DFT results

VWSe2S2 (space group P-6m2) was studied in r²SCAN+rVV10, where its mean phonon frequency (V) equals 270 cm-1, its mean phonon frequency (W) equals 168 cm-1, its mean phonon frequency (Se) equals 170 cm-1 and its mean phonon frequency (S) equals 328 cm-1.
Within r²SCAN+rVV10, LaAuTe2 (space group Pbcm, orthorhombic) is found to have a mean phonon frequency (La) of 95 cm-1, a mean phonon frequency (Au) of 64 cm-1 and a mean phonon frequency (Te) of 108 cm-1.
Within r2SCAN, InGaN2 (space group Pmc21) is found to have a mean phonon frequency (In) of 165 cm-1, a mean phonon frequency (Ga) of 230 cm-1 and a mean phonon frequency (N) of 550 cm-1.
Within r2SCAN, Ba2HfTiN4 (space group P4mm, tetragonal) is found to have a mean phonon frequency (Ba) of 95 cm-1, a mean phonon frequency (Hf) of 168 cm-1, a mean phonon frequency (Ti) of 323 cm-1 and a mean phonon frequency (N) of 439 cm-1.
Within r²SCAN+rVV10, AgCd2InS4 (space group Cm) is found to have a mean phonon frequency (Ag) of 69 cm-1, a mean phonon frequency (Cd) of 98 cm-1, a mean phonon frequency (In) of 120 cm-1 and a mean phonon frequency (S) of 249 cm-1.
tetragonal YOCl was studied in r2SCAN, where its mean phonon frequency (Y) equals 177 cm-1, its mean phonon frequency (O) equals 442 cm-1 and its mean phonon frequency (Cl) equals 164 cm-1.
Within r²SCAN+rVV10, TaSe3 (space group P2_1/m, monoclinic) is found to have a mean phonon frequency (Ta) of 141 cm-1 and a mean phonon frequency (Se) of 165 cm-1.
Within r²SCAN+U, LiMnVO4 (space group Cmcm, orthorhombic) is found to have a mean phonon frequency (Li) of 362 cm-1, a mean phonon frequency (Mn) of 184 cm-1, a mean phonon frequency (V) of 415 cm-1 and a mean phonon frequency (O) of 427 cm-1.
Within r²SCAN+rVV10, Ca6Se5 (space group C2/m, monoclinic) is found to have a mean phonon frequency (Ca) of 170 cm-1 and a mean phonon frequency (Se) of 129 cm-1.
Within r2SCAN, Cd2OTe (space group I-42d, tetragonal) is found to have a mean phonon frequency (Cd) of 103 cm-1, a mean phonon frequency (O) of 368 cm-1 and a mean phonon frequency (Te) of 105 cm-1.
Within r2SCAN, AlF3 (space group Im-3) is found to have a mean phonon frequency (Al) of 467 cm-1 and a mean phonon frequency (F) of 359 cm-1.
magnesite (MgCO3) (space group R-3c) was studied in r2SCAN, where its mean phonon frequency (Mg) equals 309 cm-1, its mean phonon frequency (C) equals 1038 cm-1 and its mean phonon frequency (O) equals 551 cm-1.
Li4BiRhO6 (space group C2, monoclinic) was studied in r2SCAN, where its mean phonon frequency (Li) equals 308 cm-1, its mean phonon frequency (Bi) equals 149 cm-1, its mean phonon frequency (Rh) equals 265 cm-1 and its mean phonon frequency (O) equals 404 cm-1.
Within r2SCAN, α-LiAlSi2O6 is found to have a mean phonon frequency (Li) of 292 cm-1, a mean phonon frequency (Al) of 413 cm-1, a mean phonon frequency (Si) of 605 cm-1 and a mean phonon frequency (O) of 535 cm-1.
Within r2SCAN, HfV4S8 (space group P6_3/mmc, hexagonal) is found to have a mean phonon frequency (Hf) of 112 cm-1, a mean phonon frequency (V) of 267 cm-1 and a mean phonon frequency (S) of 284 cm-1.
Within r2SCAN, YbCdPb (space group P-62m, hexagonal) is found to have a mean phonon frequency (Yb) of 67 cm-1, a mean phonon frequency (Cd) of 84 cm-1 and a mean phonon frequency (Pb) of 77 cm-1.
InNbO4 (space group C2/m) was studied in r2SCAN, where its mean phonon frequency (In) equals 178 cm-1, its mean phonon frequency (Nb) equals 265 cm-1 and its mean phonon frequency (O) equals 430 cm-1.
LiCaGaF6 (space group P-31c) was studied in r2SCAN, where its mean phonon frequency (Li) equals 369 cm-1, its mean phonon frequency (Ca) equals 225 cm-1, its mean phonon frequency (Ga) equals 260 cm-1 and its mean phonon frequency (F) equals 300 cm-1.
spinel Y2MgSe4 was studied in r²SCAN+rVV10, where its mean phonon frequency (Y) equals 144 cm-1, its mean phonon frequency (Mg) equals 226 cm-1 and its mean phonon frequency (Se) equals 136 cm-1.
BiMgO3 (space group R3, rhombohedral) was studied in r2SCAN, where its mean phonon frequency (Bi) equals 130 cm-1, its mean phonon frequency (Mg) equals 290 cm-1 and its mean phonon frequency (O) equals 386 cm-1.
BiTiRuO6 (space group P312, trigonal) was studied in r2SCAN, where its mean phonon frequency (Bi) equals 81 cm-1, its mean phonon frequency (Ti) equals 267 cm-1, its mean phonon frequency (Ru) equals 250 cm-1 and its mean phonon frequency (O) equals 413 cm-1.
SrLaAgS3 (space group Pnma, orthorhombic) was studied in r²SCAN+rVV10, where its mean phonon frequency (Ag) equals 93 cm-1, its mean phonon frequency (Sr) equals 102 cm-1, its mean phonon frequency (La) equals 112 cm-1 and its mean phonon frequency (S) equals 215 cm-1.
Within r²SCAN+rVV10, Sr2ZnBiP (space group P2_1/m, monoclinic) is found to have a mean phonon frequency (Sr) of 103 cm-1, a mean phonon frequency (Zn) of 137 cm-1, a mean phonon frequency (Bi) of 70 cm-1 and a mean phonon frequency (P) of 244 cm-1.
pyrite-type SiP2 was studied in r2SCAN, where its mean phonon frequency (Si) equals 300 cm-1 and its mean phonon frequency (P) equals 320 cm-1.